Ca2PtSn3 (Cm)
functional: r²SCAN
Re εr at 633 nm wavelength: 2.2
imaginary permittivity ε″ at 633 nm: 23

orthorhombic Mg6RhAg5 (Immm)
functional: r²SCAN
Re εr at 633 nm wavelength: -11
imaginary permittivity ε″ at 633 nm: 11

trigonal Ti3CAsN (P-3m1)
functional: r²SCAN
Re εr at 633 nm wavelength: -4.4
imaginary permittivity ε″ at 633 nm: 19

cubic TiFeAl2 (F-43m)
functional: r²SCAN
Re εr at 633 nm wavelength: 2.8
imaginary permittivity ε″ at 633 nm: 24

Ca2ZnSn (Fm-3m)
functional: r²SCAN
Re εr at 633 nm wavelength: -4.2
imaginary permittivity ε″ at 633 nm: 14

tetragonal Ti2Ni2PdPtAl2 (P-4m2)
functional: r²SCAN
Re εr at 633 nm wavelength: 7.8
imaginary permittivity ε″ at 633 nm: 14

orthorhombic RbNaPdSb2 (Cmcm)
functional: r²SCAN+rVV10
Re εr at 633 nm wavelength: 2.2
imaginary permittivity ε″ at 633 nm: 19

EuCu2Si2 (I4/mmm)
functional: r²SCAN
Re εr at 633 nm wavelength: 0.07
imaginary permittivity ε″ at 633 nm: 12

cubic ZrCoNiSn (F-43m)
functional: r²SCAN
Re εr at 633 nm wavelength: 6.7
imaginary permittivity ε″ at 633 nm: 15

tetragonal LaRhCuSn2 (P4/nmm)
functional: r²SCAN
Re εr at 633 nm wavelength: -2.3
imaginary permittivity ε″ at 633 nm: 20

Ca3NiIn3Ge2 (P-62m)
functional: r²SCAN
Re εr at 633 nm wavelength: 1.2
imaginary permittivity ε″ at 633 nm: 29

cubic Zr2MnRu (Fm-3m)
functional: r²SCAN
Re εr at 633 nm wavelength: 0.38
imaginary permittivity ε″ at 633 nm: 20

tetragonal Rh4ZnAl3 (I4/mmm)
functional: r²SCAN
Re εr at 633 nm wavelength: 0.85
imaginary permittivity ε″ at 633 nm: 18

orthorhombic Mg2Ag3Zn (Cmmm)
functional: r²SCAN
Re εr at 633 nm wavelength: -9.5
imaginary permittivity ε″ at 633 nm: 11

tetragonal SmNi2As2 (P4/nmm)
functional: r²SCAN
Re εr at 633 nm wavelength: 2.5
imaginary permittivity ε″ at 633 nm: 17

Rh5IrB4 (C2/m)
functional: r²SCAN
Re εr at 633 nm wavelength: -3.8
imaginary permittivity ε″ at 633 nm: 17

orthorhombic CaIrGa3Al (Pmma)
functional: r²SCAN
Re εr at 633 nm wavelength: 19
imaginary permittivity ε″ at 633 nm: 30

cubic TiMnCoPt (F-43m)
functional: r²SCAN
Re εr at 633 nm wavelength: 19
imaginary permittivity ε″ at 633 nm: 30

tetragonal La2Ag4InGa3 (P-4m2)
functional: r²SCAN
Re εr at 633 nm wavelength: -6.6
imaginary permittivity ε″ at 633 nm: 13

antifluorite diiridium phosphide
functional: r²SCAN
Re εr at 633 nm wavelength: 0.10
imaginary permittivity ε″ at 633 nm: 5.4